First-principles data

Hf3O [No. 167] | DFT-LDA | density of states within about 0.2 eV of the Fermi level: 0.318 states/eV per atom